cubic Ti3AlN (100) deposited on tetragonal ZnSb2O6 (100); r2SCAN+rVV10 (remark: this method failed a lab check: work of separation); work of separation: 4.17 J/m^2
BeAs2 (C2/c); HSE06 + spin-orbit coupling; thermopower of the undoped material at 600 K assuming DOS-proportional scattering: 593 uV/K; thermopower of the undoped material at 900 K assuming DOS-proportional scattering: 356 uV/K
MoSi2N4/arsenene van der Waals heterostructure; r2SCAN+rVV10 with HSE06 band edges (remark: this method failed a lab check: barrier for holes); valence band discontinuity ΔE_v (positive if higher in the bottom layer): 0.346 eV
Ti2CoAl3 (P63/mmc); r²SCAN; Co–Al nearest-neighbor distance: 2.46 Å; Ti–Al nearest-neighbor distance: 2.87 Å
ordered CuAlSe0.5S1.5 (C2), N_{Se} defect, in the growth that favours it most; r2SCAN with HSE06 band edges (remark: further charges may be stable); E_f(q = 0, E_F = E_VBM): 2.19 eV; E_f(q = -1, E_F = E_VBM): 2.87 eV
Sr2Rh4ZnGe3 (P-4m2); r²SCAN; Re(ε) at 633 nm: -4.0; imaginary part of the dielectric function at 633 nm: 17
Sb2GaN2As (P3m1); PET-OMat-S (machine-learned potential); lowest optical-branch frequency at the BZ center (negative for an imaginary mode): 62.54 cm-1
CaAuIn (Pnma), V_{Ca}× defect, Ca-rich; r²SCAN; unrelaxed formation energy E_f: 2.67 eV
Cu2Ni3Sn2 (R-3m); GGA-PBEsol; C33: 233.4 GPa; C44: 13.65 GPa; ν_VRH: 0.417; longitudinal sound speed in the polycrystalline material: 4.224 km s⁻¹; speed of sound (shear waves, polycrystal): 1.597 km s⁻¹; elastic-constant Debye temperature T_D: 225.8 K
K2MnF6 (potassium hexafluoromanganate(IV)) (Fm-3m), (110) facet, outermost layer 2 F, subsurface K2MnF2; r2SCAN+U; surface energy: 0.21 J/m^2
Li2CuVO4 (Pmn21), (010) facet; r²SCAN; surface energy: 0.49 J/m^2
Ca4EuO(BO3)3 (Cm); r²SCAN (remark: has imaginary modes); most negative phonon frequency: -28 cm-1; largest phonon frequency in the Brillouin zone: 1359 cm-1; highest zone-center longitudinal optical phonon frequency: 1351 cm-1
AgCrHfS4 (Imma); r²SCAN; principal component of the electric field gradient at the silver site: -4.14 ×10²¹ V/m²; asymmetry parameter of the electric field gradient at Ag: 0.69; principal component of the electric field gradient at the chromium site: -1.05 ×10²¹ V/m²; asymmetry parameter of the electric field gradient at Cr: 0.51; unsigned quadrupole coupling constant (QCC) of Cr: 3.81 MHz; highest Cr NQR frequency: 1.98 MHz
AuAlTe2 (Ibam), Mg on Al's site, in the growth that favours it most; r2SCAN+rVV10 with HSE06 band edges; E_f(q = 0, E_F = E_VBM): 1.26 eV; E_f(q = -1, E_F = E_VBM): 1.31 eV
Zr0.52Al0.24Si0.19Hf0.05O1.02N0.574 glass; r2SCAN+rVV10 (remark: a learned potential made the glass); harmonic specific heat at 100 K: 0.170 J/(g K); harmonic specific heat at 150 K: 0.275 J/(g K); harmonic specific heat at 200 K: 0.362 J/(g K); harmonic specific heat at 250 K: 0.431 J/(g K); harmonic specific heat at 300 K: 0.483 J/(g K); harmonic specific heat at 400 K: 0.554 J/(g K)
Tl2PbBr2I2 (C2/m); HSE; avg. distance from Tl to its 8 NNs: 3.686 Å
Cs2TlCl5 (I4mm), +1.5% uniaxial strain along [110], other dimensions held; HSE; calculated minimum direct energy gap: 3.723 eV; hole effective mass (harmonic mean over directions): 2.909 m_0; strain energy: 0.078 meV per atom; uniaxial normal stress (compression negative): 0.139 GPa
Y4Sb3S (Cmmm), Y_{i}× defect, 32-atom cell, from the pure elements; r²SCAN; energy of formation: 3.48 eV
SrPTe3 (P21/c), S_{P} defect; r2SCAN+rVV10 with HSE06 band edges; zero-phonon line (ZPL) for electron capture at q = 0: 0.94 eV; d_FC (electron capture, initial charge state 0): 0.47 eV; avg. phonon energy (e⁻ capture at q = 0): 11 meV; lower bound on the Huang–Rhys factor S for electron capture in charge state 0: 41.3; classical electron capture barrier for charge state 0: 0.11 eV; emission maximum assuming radiative electron capture by a center of charge 0: 0.47 eV
Ba2MgF6 (I4/mmm); PBEsol+D3 (remark: doubtful: it includes the strain energy of another functional's geometry); enthalpy of formation: -3.79 eV/atom
tetragonal TiAl3 (112) deposited on tetragonal CaWO4 (001); r2SCAN+rVV10 (remark: this method failed a lab check: work of separation); work of separation: 1.51 J/m^2
interface between Tl and Ge (110); r2SCAN with HSE06 band edges; n-type Schottky barrier: 0.567 eV; p-type Schottky barrier: 0.0851 eV
Mg30ZnCrO32 (P4/mmm); r2SCAN+U; shear modulus: 122 GPa; Young modulus: 295 GPa; Poisson ratio: 0.21; crystal density: 3.77 g cm⁻³; hydrostatic bulk modulus: 167 GPa; universal anisotropy factor A_U: 0.33
orthorhombic ZnGeN2 (010) deposited on cubic HfO2 (110); r2SCAN+rVV10; work of separation: 1.78 J/m^2; minimum atom–atom distance between film and substrate: 1.73 Å; interfacial dipole energy: 1.92 eV
TaNb2TiN4 (P3m1); GGA-PBEsol; electron-phonon resistivity at 300 K: 34.5 μΩ cm
La4Cu3MoO12 (P21/m), (100) facet, outermost layer 4 O, subsurface 2 Cu; r²SCAN; energy of filled surface states above the top of the valence band: 0.21 eV; directionally averaged tensile surface stress: 0.8 N/m
interface of AlGaN (Al content 93.75%) with AlGaN (Al content 81.25%), coherently strained to (10−10)-oriented AlN; HSE06 + spin-orbit coupling (remark: this method failed a lab check: barrier for holes); valence band discontinuity ΔE_v (positive if higher in the first layer): -0.104 eV
Li10Mg4O9 (P42/nmc); r2SCAN shifted to the HSE06 gap; photon energy at which the direct absorption coefficient reaches 1 μm⁻¹: 5.61 eV; calculated blueshift of the absorption onset from the bandgap: 0.01 eV; photon energy at which the direct absorption coefficient reaches 10 μm⁻¹: 6.36 eV; α_dir(589 nm): 0.00 per μm; limiting efficiency of a 0.5-micrometre-thick solar cell based on the direct absorption spectrum: 0.0 %
Cs2InBr4Cl (I4mm); GGA-PBEsol; average volume per atom: 39.0 Å^3/atom
ordered Zr0.25Ti0.75Sb0.5As0.5 (P3m1); r²SCAN; abs. cross section per particle volume (small sphere in water, 400–700 nm): 13 μm²/μm³; abs. cross section per particle volume (small sphere in water, 700–1350 nm): 5.6 μm²/μm³
ZrPt2S2Se4 (P3m1); rVV10; bulk modulus K: 46 GPa
AgCl4 (C2/m); rev-vdW-DF2; near-Fermi-level density of states (DOS, window half-width ≈ 0.4 eV): 0.418 states/eV per atom